DFT results

DFT-r2SCAN predicts that tetragonal LaIn(AsO4)2 (space group I-4, no. 82) has an in-plane (ab) electron effective mass of 0.34 m_0 and an effective mass of electrons along the crystallographic c axis of 0.37 m_0.
DFT-r2SCAN predicts that BaSbO3 (space group C2/m) has an effective electron mass at 5° to the c direction of 0.27 m_0, a conduction-band effective mass 5° off the bc-plane normal of 0.30 m_0 and an electron effective mass along b of 0.32 m_0.
DFT-r2SCAN predicts that monoclinic CsAuH4 (space group C2/c, no. 15) has an effective electron mass at 6° to the c direction of 0.63 m_0, a conduction-band effective mass 6° off the bc-plane normal of 0.99 m_0 and an electron effective mass along b of 1.1 m_0.
DFT-r2SCAN predicts that trigonal NaIn(BF4)2 (space group P-3, no. 147) has an in-plane (ab) electron effective mass of 1.0 m_0 and an effective mass of electrons along the crystallographic c axis of 1.1 m_0.
r2SCAN+rVV10 gives tetragonal Pb9O4Br10 (space group P4/n, no. 85) an in-plane (ab) electron effective mass of 1.2 m_0 and an effective mass of electrons along the crystallographic c axis of 0.89 m_0.
r2SCAN+rVV10 gives triclinic PdPaF6 (space group P-1, no. 2) an electron m* (∥ a) of 2.8 m_0.
DFT-r2SCAN predicts that monoclinic Ca3Nd2PuN6 (space group C2/m, no. 12) has an electron effective mass along b of 4.7 m_0, an electron effective mass along an axis tilted 2 degrees from [10−1] of 5.2 m_0 and an electron effective mass along an axis tilted 2 degrees from [101] of 14 m_0.
DFT-r2SCAN gives rhombohedral K3Tl3ZrO8 (space group R-3m, no. 166) an in-plane (ab) electron effective mass of 0.30 m_0 and an effective mass of electrons along the crystallographic c axis of 0.63 m_0.